Calculated properties

PET-MAD-S 1.6 (machine-learned potential) gives AgAuCu₂Al₈ (C222, orthorhombic) a volume of the unit cell (24 atoms) of 382.4 Å³ and a volume per atom of 15.93 Å³.
r2SCAN+rVV10 predicts that Th(NH₂)N (P2₁/c, monoclinic) has a unit cell volume (Z = 4) of 221.6 Å³.
LDA predicts that Y2Sc2InN5 (C2/m) has a unit-cell volume (20 atoms) of 248.8 Å³.
PBE predicts that HfB2O5 (P21/c) has a volume of the conventional unit cell (32 atoms) of 278.4 Å³ and a volume per atom of 8.700 Å³.
PBEsol+D3(BJ) predicts that LaAuO₂ (R3̄m, rhombohedral) has a unit cell volume (hexagonal axes, Z = 3) of 223.7 Å³.
MACE-MPA-0 (machine-learned potential) predicts that TaNbN2 (P-3m1) has a unit cell volume of 86.58 Å³ and a number of formula units Z of 2.
CHGNet 0.3.0 (machine-learned potential) predicts that MnP-type MoAs has a unit cell volume of 132.5 Å³ and a number of formula units Z of 4.
r2SCAN+U gives Ni₂MnGeO₆ (P1̄, triclinic) a conventional cell volume (20 atoms) of 191.0 Å³.
AM05+SOC gives BaMg₂H₆ (P4/mmm, tetragonal) a unit cell volume of 123.4 Å³ and a number of atoms in the cell of 9.
r2SCAN gives Mg6Au2Pd (P-3m1) a conventional cell volume of 163.6 Å³ and a number of formula units Z of 1.
MS-B86bl gives MnH₂ (I4/mmm, tetragonal) (remark: not the ground state) a unit cell volume (Z = 2) of 38.75 Å³.
PBEsol gives ordered Ti₀.₂₅Zr₀.₇₅N (P4/mmm, tetragonal) a cell volume V (8 atoms) of 90.13 Å³ and a volume per atom of 11.27 Å³.
LDA gives zincite (ZnO) a volume of the unit cell (Z = 2) of 45.75 Å³.
r2SCAN+rVV10 predicts that KNbOCl₄ (C2, monoclinic) has a unit cell volume (Z = 2) of 330.8 Å³.
r2SCAN predicts that CdZn(SCN)4 (P-1) has a volume of the unit cell (14 atoms) of 273.3 Å³ and a volume per atom of 19.52 Å³.
MACE-MPA-0 (machine-learned potential) gives InGa₂N₂As (Imm2, orthorhombic) (remark: doubtful: it relaxed to a cell whose proportions differ from the given one's by over 8%) a unit-cell volume (Z = 2) of 196.5 Å³.
r2SCAN predicts that TaNiB₂ (Pnma, orthorhombic) has a unit cell volume (16 atoms) of 151.8 Å³.
GFN1-xTB (tight binding) gives In₆PNAs₄ (Pmm2, orthorhombic) a cell volume (12 atoms) of 303.5 Å³ and a volume per atom of 25.29 Å³.
r2SCAN+rVV10 gives RaCu2SnTe4 (I222) a volume of the unit cell of 541.3 Å³ and a number of formula units Z of 2.
r2SCAN+U predicts that Ra₂La₂Cu₂Ti₂O₁₁ (P4/mmm, tetragonal) has a conventional cell volume of 252.9 Å³ and a number of atoms in the cell of 19.
r2SCAN predicts that YCo₂SiC (Cmcm, orthorhombic) has a conventional cell volume (Z = 4) of 257.0 Å³.
SevenNet-l3i5 (machine-learned potential) predicts that Fe₂RuCo₃Ga₆ (C2/m, monoclinic) has a volume of the conventional unit cell (24 atoms) of 302.8 Å³.
GFN1-xTB (tight binding) predicts that HfTi₄V₂N₇ (R3m, rhombohedral) (remark: doubtful: it relaxed to a cell whose proportions differ from the given one's by over 8%) has a unit cell volume (hexagonal axes, 42 atoms) of 365.3 Å³.
LDA gives MnNF (Pmn2₁, orthorhombic) a unit cell volume of 55.84 Å³ and a number of atoms in the cell of 6.